First-principles data

According to DFT (r2SCAN), Ba$_{2}$Pt$_{3}$CuGe$_{4}$ in P-4m2, tetragonal has an electrons per atom (filled shells, Ba 5p) of 6.0, a band centre from the Fermi level (filled shells, Ba 5p) of -13.10 eV, an electrons per atom (filled shells, Pt 5d) of 9.0, a band centre from the Fermi level (filled shells, Pt 5d) of -3.52 eV, an electrons per atom (filled shells, Cu 3d) of 9.7 and a band centre from the Fermi level (filled shells, Cu 3d) of -3.05 eV. At the DFT (r2SCAN) level, Ta$_{4}$FeB in P4/mcc, tetragonal shows an electrons per atom (filled shells, Ta 5d) of 4.0, a band centre from the Fermi level (filled shells, Ta 5d) of -2.31 eV, an electrons per atom (filled shells, Fe 3d) of 6.7, a band centre from the Fermi level (filled shells, Fe 3d) of -2.47 eV, an electrons per atom (filled shells, B 2p) of 2.6 and a band centre from the Fermi level (filled shells, B 2p) of -3.38 eV.